Computed values

Within r2SCAN meta-GGA, Ba9La2Ti12O36 in Cm is found to have a unit-cell volume of 1521 Å³, a number of formula units Z of 2 and a volume per atom of 12.89 Å³.